Computed values

| crystal | functional | remark | calculated gap with tail states [eV] |
|---|---|---|---|
| amorphous Si46La41Ta13 oxide | HSE | a learned potential made the glass | 5.645 |
| amorphous Si50Al32Mg18 oxide | r²SCAN | a learned potential made the glass | 4.401 |
| a-(Al2O3)0.518(Sc2O3)0.237(TiO2)0.158(SiO2)0.088 | HSE | a learned potential made the glass | 4.670 |
| amorphous Si57Mg32Sc11 oxide | HSE | a learned potential made the glass | 5.673 |
| a-SiO2–La2O3–MgO (84.2 mol% SiO2, 5.3 mol% La2O3, 10.5 mol% MgO) | HSE | a learned potential made the glass | 5.697 |
| amorphous Si69Sr31 oxynitride with 35% N | r²SCAN | a learned potential made the glass | 3.354 |
| a-(SiO2)0.75(Y2O3)0.25 | HSE | a learned potential made the glass | 5.788 |
| a-La0.51Si0.36Al0.13O1.22N0.31 | HSE | a learned potential made the glass | 4.347 |
| a-(Al2O3)0.408(SiO2)0.592 | HSE | a learned potential made the glass | 5.484 |
| a-(SiO2)0.742(Al2O3)0.258 | HSE | a learned potential made the glass | 5.825 |
| a-(SiO2)0.658(La2O3)0.255(Al2O3)0.087 | HSE | a learned potential made the glass | 5.732 |
| amorphous Si56Y44 oxynitride with 16% N | HSE | a learned potential made the glass | 5.006 |